Calculated properties

rubidium lead magnesium chloride Rb3PbMg2Cl9 (P-3m1) by hybrid DFT (HSE06) => computed minimum direct energy gap 5.34 eV, computed SOC-corrected band gap 4.30 eV, computed minimum direct band gap with spin-orbit coupling 4.71 eV
Ta2NbCN2 (Ama2) by r2SCAN+rVV10 => ΔE_f -1.07 eV atom⁻¹